DFT results

Crystal	Space group	Functional	SOC-corrected r2SCAN band gap [eV]
C2H6KNO4S2	P21/c	r2SCAN+SOC	6.21
ThSiO4	P21/c	r2SCAN+SOC	5.35
SrMgGe2O6	C2/c	r2SCAN+SOC	4.10
BaPdF4 (barium palladium fluoride)	Fddd	r2SCAN+SOC	1.54
TeSeO	P21/m	r2SCAN+SOC	1.44
NaLa5S8	I-4	r2SCAN+SOC	2.28
La2HfO5 (lanthanum hafnium oxide)	Cmcm	r2SCAN+SOC	3.98
magnesium sulphate	Pmn21	r2SCAN+SOC	6.62
GaSnO2Cl	P21/m	r2SCAN+SOC	3.33
Bi3GaO6 (bismuth gallium oxide)	Cmc21	r2SCAN+SOC	2.39
CsRbTlCl3 (cesium rubidium thallium chloride)	P21/m	r2SCAN+SOC	3.60
potassium Kurrol's salt (KPO3)	P21/c	r2SCAN+SOC	5.89